Compound; Space group; Method; Result
HfRhGa2; Cmcm; DFT-r2SCAN; "energy above hull 34 meV/atom; cohesive energy 5.09 eV/atom; states at Fermi level 0.39 per eV per atom; unenhanced Sommerfeld coefficient 3.68 mJ/(mol K²); density 10.81 g/cm³; formation energy with spin-orbit coupling -0.721 eV/atom"
LaCu2; I41/amd; DFT-r2SCAN; "energy above hull 11 meV/atom; cohesive energy 4.09 eV/atom; states at Fermi level 0.61 per eV per atom; unenhanced Sommerfeld coefficient 4.32 mJ/(mol K²); density 7.06 g/cm³"